We ran PBEsol on ZnIrH6 (space group R-3) and found that its unit cell volume (hexagonal axes) is 173.2 Å³, its number of atoms in the cell is 24 and its volume per atom is 7.219 Å³.